Calculations on LiBH3 in C2/m (window: 1500 3000) with r2SCAN yield a frequency of the most intense IR-active phonon from 1500 to 3000 cm⁻¹ of 2318 cm^-1, a maximum IR mode intensity (1500–3000 cm⁻¹) of 410 km/mol per formula unit, a ΣI_IR/V (1500–3000 cm⁻¹) of 29.33 km/mol per Å³, an intensity of the strongest IR band in the 1500–3000 cm⁻¹ region relative to the total IR intensity at all frequencies of 20 % and an ω_max(Γ) without LO-TO splitting of 2358 cm^-1.